- triclinic Bi2MgF12 [P-1]: r²SCAN+rVV10 volume of the unit cell (Z = 1) 198.3 Å³
- orthorhombic In3P2As [Imm2]: DFT-PBE volume of the unit cell 332.4 Å³, number of formula units Z 2, volume per atom 27.70 Å³
- orthorhombic TaNi5 [Cmmm]: rev-vdW-DF2 volume of the unit cell (12 atoms) 139.9 Å³
- rhombohedral Mg5SeS4 [R-3m]: r²SCAN+rVV10 volume of the unit cell (hexagonal axes) 540.3 Å³, number of formula units Z 3
- orthorhombic Sr3CaMn2Ti2O12 [Cmm2]: r²SCAN+U volume of the unit cell (80 atoms) 905.6 Å³
- CuIn3 [P3m1]: DFT-PBEsol volume of the unit cell 260.0 Å³, number of atoms in the cell 12
- hexagonal silicon carbide (SiC) [P-6m2]: DFT-PBE volume of the unit cell (Z = 1) 18.33 Å³
- tetragonal Sr2AgInO4 [P4/mmm]: MACE-MPA-0 (machine-learned potential) volume of the unit cell 148.0 Å³, number of formula units Z 1
- orthorhombic YMoN3 [Ama2]: WC volume of the unit cell 289.3 Å³, number of formula units Z 4
- cubic Laves phase UOs2: DFT-r2SCAN volume of the unit cell 425.8 Å³, number of atoms in the cell 24, volume per atom 17.74 Å³
- monoclinic Pb6SSe2Te3 [C2/m]: DFT-PBEsol volume of the unit cell 727.3 Å³, number of atoms in the cell 24
- rhombohedral YNiMnZn [R3m]: SevenNet-l3i5 (machine-learned potential) (remark: doubtful: it relaxed to a cell whose proportions differ from the given one's by over 8%) volume of the unit cell (hexagonal axes, 12 atoms) 221.9 Å³
- orthorhombic Cs2P2SO5 [Imm2]: DFT-r2SCAN volume of the unit cell 475.1 Å³, number of atoms in the cell 20, volume per atom 23.75 Å³
- orthorhombic SrCaPdGa [Amm2]: AM05 volume of the unit cell 216.1 Å³, number of atoms in the cell 8
- rhombohedral Ti2GaN [R-3m]: MACE-MPA-0 (machine-learned potential) volume of the unit cell (hexagonal axes, Z = 3) 157.5 Å³
- tetragonal RbNa2AgO2 [I4/mmm]: DFT-r2SCAN volume of the unit cell 216.4 Å³, number of formula units Z 2, volume per atom 18.04 Å³
- tetragonal BeAg2SnS4 [I-4]: PET-MAD-S 1.6 (machine-learned potential) volume of the unit cell 340.1 Å³, number of atoms in the cell 16
- SrZn2 [I41/amd]: vdW-DF-C09 volume of the unit cell (12 atoms) 288.5 Å³
- hexagonal RbYO2 [P6_3/mmc]: r²SCAN+rVV10 volume of the unit cell 134.6 Å³, number of formula units Z 2
- 2H-vanadium diselenide: r²SCAN+rVV10 volume of the unit cell 123.7 Å³, number of formula units Z 2
- CaV2O6 [C2/m]: B3LYP (remark: it relaxed far from the starting structure) volume of the unit cell 280.3 Å³, number of atoms in the cell 18
- Li2ThGeSe3S [Pm]: PET-MAD-S 1.6 (machine-learned potential) volume of the unit cell 182.3 Å³, number of formula units Z 1
- Zr2NiSb [Amm2]: DFT-PBEsol volume of the unit cell 153.9 Å³, number of atoms in the cell 8
- rhombohedral LuAuSSe [R-3m]: PET-OMAD-S (machine-learned potential) volume of the unit cell (hexagonal axes) 518.5 Å³, number of atoms in the cell 24